DFT results

V2SiO5 in Fddd, temperature: 600; Boltzmann equation in r²SCAN (remark: without scattering by spins); average κ_L (r2SCAN, 600 K): 5.5 W m-1 K-1; lattice contribution to the thermal conductivity along the least conducting axis at 600 K, calculated by solving the BTE with the r²SCAN functional: 3.19 W m-1 K-1; anisotropy factor κ_lat(max)/κ_lat(min) at T = 600 K from the BTE with the r2SCAN meta-GGA: 2.12